r²SCAN+rVV10 run on CsTa(PO₄)₂ [C2/m] finished: volume per atom = 16.3 Å³ per atom
r²SCAN run on BaRh₅Sb₃ [Cmcm] finished: volume per atom = 20.5 Å³ per atom
r²SCANh run on Ag₂SnSe₂Te [Cmc2₁] finished: volume per atom = 29.7 Å³ per atom
r²SCAN+rVV10 run on Sr₂NiZn [R3m] finished: volume per atom = 30.7 Å³ per atom
r²SCAN run on CsPbSiO₃F [P6̄m2] finished: volume per atom = 20.2 Å³ per atom
r²SCAN run on HoFe6Ge6 [Cmcm] finished: volume per atom = 14.2 Å³ per atom
r²SCAN run on Nb₅V₂ [I4/mmm] finished: volume per atom = 16.7 Å³ per atom
r²SCAN run on MnPd₇ [Fm3̄m] finished: volume per atom = 14.9 Å³ per atom
PBEsol run on In3Ga4P6As [R3m], -1.5% biaxial strain in the (0001) plane finished: volume per atom = 22.2 Å³ per atom
r²SCAN run on Ta₄W₃ [I4/mmm] finished: volume per atom = 17.0 Å³ per atom
r²SCAN+U run on Cs₃UF₇ [Cm] finished: volume per atom = 23.9 Å³ per atom
r²SCAN run on Al₂O [I4₁/amd] finished: volume per atom = 12.5 Å³ per atom
AM05 run on Zr5NbN6 [P-6m2] finished: volume per atom = 11.6 Å³ per atom
r²SCAN run on RbKNaAs [P63mc] finished: volume per atom = 34.2 Å³ per atom
PBEsol run on ZnCdSSe [Cm], -0.5% biaxial strain in the (001) plane finished: volume per atom = 23.3 Å³ per atom
r²SCAN run on NaHf₂O₃(BO₃) [P2₁/c] finished: volume per atom = 11.2 Å³ per atom